Within r²SCAN with spin–orbit coupling, electrons in Na(H3PO4)(HSO4) in P21 is found to have a max. power factor/τ (T = 300 K) of 3.0 ×10¹⁰ W/(m K² s), a max. power factor/τ (T = 600 K) of 8.5 ×10¹⁰ W/(m K² s) and a max. power factor/τ (T = 900 K) of 15 ×10¹⁰ W/(m K² s).

Holes in orthorhombic Ga3O7SrY in Cmm2 was studied in r²SCAN with spin–orbit coupling, where its max. power factor/τ (T = 300 K) equals 11 ×10¹⁰ W/(m K² s), its max. power factor/τ (T = 600 K) equals 13 ×10¹⁰ W/(m K² s) and its max. power factor/τ (T = 900 K) equals 13 ×10¹⁰ W/(m K² s).

Within HSE06 with spin–orbit coupling, electrons in orthorhombic B2CaLi4O6 in Pnnm is found to have a max. power factor/τ (T = 300 K) of 3.5 ×10¹⁰ W/(m K² s), a max. power factor/τ (T = 600 K) of 9.8 ×10¹⁰ W/(m K² s) and a max. power factor/τ (T = 900 K) of 18 ×10¹⁰ W/(m K² s).

Within r²SCAN with spin–orbit coupling, electrons in monoclinic C4H6N11NaO2 in C2/c is found to have a max. power factor/τ (T = 300 K) of 12 ×10¹⁰ W/(m K² s), a max. power factor/τ (T = 600 K) of 15 ×10¹⁰ W/(m K² s) and a max. power factor/τ (T = 900 K) of 14 ×10¹⁰ W/(m K² s).

Within r²SCAN with spin–orbit coupling, electrons in BaY2O4 in Pnma is found to have a max. power factor/τ (T = 300 K) of 4.0 ×10¹⁰ W/(m K² s), a max. power factor/τ (T = 600 K) of 12 ×10¹⁰ W/(m K² s) and a max. power factor/τ (T = 900 K) of 20 ×10¹⁰ W/(m K² s).

Within HSE06 with spin–orbit coupling, electrons in KSc2F7 in Cmmm is found to have a max. power factor/τ (T = 300 K) of 8.7 ×10¹⁰ W/(m K² s), a max. power factor/τ (T = 600 K) of 22 ×10¹⁰ W/(m K² s) and a max. power factor/τ (T = 900 K) of 35 ×10¹⁰ W/(m K² s).

Within HSE06 with spin–orbit coupling, electrons in orthorhombic Ag5BiSe4 in Immm is found to have a max. power factor/τ (T = 300 K) of 11 ×10¹⁰ W/(m K² s), a max. power factor/τ (T = 600 K) of 28 ×10¹⁰ W/(m K² s) and a max. power factor/τ (T = 900 K) of 45 ×10¹⁰ W/(m K² s).

Within r²SCAN with spin–orbit coupling, holes in weberite-type La3O7Ta is found to have a max. power factor/τ (T = 300 K) of 8.1 ×10¹⁰ W/(m K² s), a max. power factor/τ (T = 600 K) of 16 ×10¹⁰ W/(m K² s) and a max. power factor/τ (T = 900 K) of 19 ×10¹⁰ W/(m K² s).

Holes in TeS2 in C2 was studied in HSE06 with spin–orbit coupling, where its max. power factor/τ (T = 300 K) equals 15 ×10¹⁰ W/(m K² s), its max. power factor/τ (T = 600 K) equals 36 ×10¹⁰ W/(m K² s) and its max. power factor/τ (T = 900 K) equals 59 ×10¹⁰ W/(m K² s).

Within r²SCAN with spin–orbit coupling, electrons in tetragonal BrF4K in I4/mcm is found to have a max. power factor/τ (T = 300 K) of 4.4 ×10¹⁰ W/(m K² s), a max. power factor/τ (T = 600 K) of 9.7 ×10¹⁰ W/(m K² s) and a max. power factor/τ (T = 900 K) of 12 ×10¹⁰ W/(m K² s).

Electrons in tetragonal HfLa2N2S2 in I4/mmm was studied in r²SCAN with spin–orbit coupling (remark: The undoped crystal's own electrons and holes change the coefficient by 10 μV/K or more up to 10¹⁸ per cm³ at 900 K, and the second set's often at heavier doping and lower temperature too. Those values hang on the gap, and on giving electrons and holes the same relaxation time. r2SCAN usually makes a gap too narrow. HSE06 gives these bands a gap of 1.62 eV), where its maximum S²σ/τ at 600 K for abs(S) ≥ 100 μV/K equals 21 ×10¹⁰ W/(m K² s).

Within HSE06 with spin–orbit coupling, holes in cubic AgBa2Bi in Fm-3m is found to have a max. power factor/τ (T = 300 K) of 20 ×10¹⁰ W/(m K² s), a max. power factor/τ (T = 600 K) of 61 ×10¹⁰ W/(m K² s) and a max. power factor/τ (T = 900 K) of 100 ×10¹⁰ W/(m K² s).